Simulation summary

CeSi2 [No. 141]
functional: HSE06
unit cell volume (12 atoms): 228.9 Å³
volume per atom: 19.08 Å³